First-principles data

With PBE+D3(BJ), we obtain for a 2D slab of NiNb2S5 [Cmcm] (1 ML) a cleavage energy of 0.47 J/m^2.